Calculated properties

Q: What does r²SCAN give for KY2FeO6 in R-3, No. 148?
A: The net magnetic moment μ is 0.30 μ_B/atom.

Q: What does r²SCAN give for Ti4ZnIn3 in P4/mmm, No. 123?
A: The net magnetic moment μ is 0.00 μ_B/atom.

Q: What does r²SCAN give for CrNi3Cu in C2/c, No. 15?
A: The net magnetic moment μ is 0.00 μ_B/atom.

Q: What does r²SCAN give for Li2PtGe2 in R-3m, No. 166?
A: The net magnetic moment μ is 0.00 μ_B/atom.